Calculated properties

CsMgInAs2 in C2/m
functional: r²SCAN+rVV10
electric field gradient Vzz at Cs: 7.58 ×10²¹ V/m²
(Vxx − Vyy)/Vzz at the Cs site: 0.75
Cs NQCC (absolute value): 0.629 MHz
highest ν_NQR(Cs): 0.127 MHz
electric field gradient Vzz at Mg: 0.93 ×10²¹ V/m²
(Vxx − Vyy)/Vzz at the Mg site: 0.39